Calculated properties

We ran r2SCAN on HfZr2Ni3Al3 in #38 and found that its energy above the hull (EAH) is 0.0 meV/atom, its cohesive energy is 5.40 eV atom⁻¹, its D(E_F) is 0.37 per eV per atom, its band value of the electronic specific heat coefficient is 7.83 mJ/(mol K²), its volumetric mass density is 7.26 g/cm3 and its DFT+SOC formation energy is -0.677 eV atom⁻¹.
When V5Cr4Pd in P4/mmm is calculated with r2SCAN, the energy above the hull (EAH) is 52 meV/atom, the cohesive energy is 4.16 eV atom⁻¹, the D(E_F) is 0.86 per eV per atom, the band value of the electronic specific heat coefficient is 20.3 mJ/(mol K²) and the volumetric mass density is 7.21 g/cm3.